Computed values

YRh in Cmcm / DFT (r2SCAN) / nearest-neighbour Rh–Rh distance 2.74 angstrom / shortest Y–Rh bond length 2.89 angstrom
non-crystalline In0.87Ge0.13O1.57 / r²SCAN+rVV10 (remark: a learned potential made the glass) / density d 6.54 g/cc